DFT results

Within r²SCAN, orthorhombic TiW (Cmmm) is found to have a volume of the unit cell of 64.18 Å³ and a number of atoms in the cell of 4.